Calculated properties

| compound | space group | theory | result |
|---|---|---|---|
| tetragonal intermetallic MnPdAu2 | I-4m2, tetragonal | DFT-r2SCAN | colour CIELAB (L*) 77; colour CIELAB (a*) -1; colour CIELAB (b*) 2; colour CIELAB (C*) 2 |
| tetragonal ordered Hf0.5Ti1.5Sb | I4mm, tetragonal | DFT-r2SCAN | colour CIELAB (L*) 74; colour CIELAB (a*) 1; colour CIELAB (b*) 7; colour CIELAB (C*) 7 |
| Ca2Ir3AuGe4 | P-4m2 | DFT-r2SCAN | colour CIELAB (L*) 79; colour CIELAB (a*) 7; colour CIELAB (b*) 10; colour CIELAB (C*) 13 |
| monoclinic intermetallic LaAu2In3 | C2/m, monoclinic | DFT-r2SCAN | colour CIELAB (L*) 84; colour CIELAB (a*) 0.00; colour CIELAB (b*) 4; colour CIELAB (C*) 4 |
| orthorhombic SrAu5Sb2 (strontium gold antimonide) | Immm, orthorhombic | DFT-r2SCAN | colour CIELAB (L*) 79; colour CIELAB (a*) 0.00; colour CIELAB (b*) 6; colour CIELAB (C*) 6 |
| Cu2Ag | I4/mmm | DFT-r2SCAN | colour CIELAB (L*) 89; colour CIELAB (a*) 2; colour CIELAB (b*) 8; colour CIELAB (C*) 8 |
| CaRhAs | P-62m | DFT-r2SCAN | colour CIELAB (L*) 70; colour CIELAB (a*) 4; colour CIELAB (b*) 5; colour CIELAB (C*) 6 |
| monoclinic intermetallic Ca2Mg3Au2 | C2/m, monoclinic | DFT-r2SCAN | colour CIELAB (L*) 88; colour CIELAB (a*) -1; colour CIELAB (b*) 2; colour CIELAB (C*) 3 |
| cubic CaCu3Ir4O12 (calcium copper iridium oxide) | Im-3, cubic | DFT-r2SCAN | colour CIELAB (L*) 57 |
| Au2Al | Cmc21 | DFT-r2SCAN | colour CIELAB (L*) 89; colour CIELAB (a*) -1; colour CIELAB (b*) 1; colour CIELAB (C*) 1 |
| hexagonal intermetallic Sc3Ni2RhSn3 | P-62m, hexagonal | DFT-r2SCAN | colour CIELAB (L*) 78; colour CIELAB (a*) -3; colour CIELAB (b*) 5; colour CIELAB (C*) 6 |
| tetragonal YZrAs2 (yttrium zirconium arsenide) | P4/mmm, tetragonal | DFT-r2SCAN | colour CIELAB (L*) 65; colour CIELAB (a*) 0.00; colour CIELAB (b*) -3; colour CIELAB (C*) 3 |
| orthorhombic ordered Ta0.5Nb0.5Pd | Pmmm, orthorhombic | DFT-r2SCAN | colour CIELAB (L*) 84; colour CIELAB (a*) -1; colour CIELAB (b*) 13; colour CIELAB (C*) 13 |
| orthorhombic intermetallic Sc3Cu3Zn8 | Immm, orthorhombic | DFT-r2SCAN | colour CIELAB (L*) 81; colour CIELAB (a*) 2; colour CIELAB (b*) 10; colour CIELAB (C*) 10 |
| rhombohedral PdPtAuB (palladium platinum gold boride) | R3m, rhombohedral | DFT-r2SCAN | colour CIELAB (L*) 77; colour CIELAB (a*) 3; colour CIELAB (b*) 5; colour CIELAB (C*) 6 |
| orthorhombic intermetallic Ti4Mo3Pd | Pmmm, orthorhombic | DFT-r2SCAN | colour CIELAB (L*) 80; colour CIELAB (a*) 1; colour CIELAB (b*) 3; colour CIELAB (C*) 3 |
| Sr3Cu3Zn | Cmcm | DFT-r2SCAN | colour CIELAB (L*) 86; colour CIELAB (a*) -3; colour CIELAB (b*) 8; colour CIELAB (C*) 8 |
| tetragonal intermetallic MgMoRu2 | P4/mmm, tetragonal | DFT-r2SCAN | colour CIELAB (L*) 81; colour CIELAB (a*) -1; colour CIELAB (b*) 2; colour CIELAB (C*) 2 |
| hexagonal intermetallic ZrRuGa | P-62m, hexagonal | DFT-r2SCAN | colour CIELAB (L*) 77; colour CIELAB (a*) -1; colour CIELAB (b*) 1; colour CIELAB (C*) 1 |
| tetragonal BiSc4Te3 (bismuth scandium telluride) | I4/mmm, tetragonal | r2SCAN+rVV10 | colour CIELAB (L*) 60; colour CIELAB (a*) 1; colour CIELAB (b*) -7; colour CIELAB (C*) 7 |
| tetragonal intermetallic Ta4Mo3Cr | P4/mmm, tetragonal | DFT-r2SCAN | colour CIELAB (L*) 76; colour CIELAB (a*) 2; colour CIELAB (b*) -1; colour CIELAB (C*) 2 |
| orthorhombic TmRhB4 (thulium rhodium boride) | Pbam, orthorhombic | DFT-r2SCAN | colour CIELAB (L*) 71; colour CIELAB (a*) 2; colour CIELAB (b*) -1; colour CIELAB (C*) 2 |
| Ta5Ga2Ge | I4/mcm | DFT-r2SCAN | colour CIELAB (L*) 75; colour CIELAB (a*) 0.00; colour CIELAB (b*) 3; colour CIELAB (C*) 3 |
| Ir3InB | Pm-3m | DFT-r2SCAN | colour CIELAB (L*) 79; colour CIELAB (a*) -6; colour CIELAB (b*) 5; colour CIELAB (C*) 8 |